Computed values

| formula | space group | theory | result |
|---|---|---|---|
| Ga3RuSc | Pm-3m | r2SCAN meta-GGA | Drude plasma energy 3.6 eV; RMS Fermi speed 0.57 ×10⁶ m/s; ω_log 14 meV; ħω̄_2 18 meV; product λ⟨ω²⟩ of electron-phonon coupling strength and mean-square phonon energy 99 meV²; λ-weighted median phonon energy 15 meV |
| AuHf | P4/nmm | PBEsol + SOC | Drude plasma energy 4.3 eV; RMS Fermi speed 0.50 ×10⁶ m/s; ω_log 11 meV; ħω̄_2 13 meV; product λ⟨ω²⟩ of electron-phonon coupling strength and mean-square phonon energy 47 meV²; λ-weighted median phonon energy 12 meV |
| Ga2InAu2 | P63/mmc | r2SCAN meta-GGA | Drude plasma energy 6.6 eV; RMS Fermi speed 1.03 ×10⁶ m/s; spin-summed density of states at the Fermi energy 0.32 per eV per atom; electron-phonon interaction constant λ_el-ph 0.46; transport e-ph coupling strength (λ_tr) 0.43; energy below which phonons contribute 50% of the transport coupling constant λ_tr 8.0 meV |
| Mo2W3Nb2 | R-3m | PBEsol + SOC | Drude plasma energy 6.6 eV; RMS Fermi speed 0.77 ×10⁶ m/s; spin-summed density of states at the Fermi energy 0.45 per eV per atom; electron-phonon interaction constant λ_el-ph 0.23; transport e-ph coupling strength (λ_tr) 0.22; energy below which phonons contribute 50% of the transport coupling constant λ_tr 23 meV |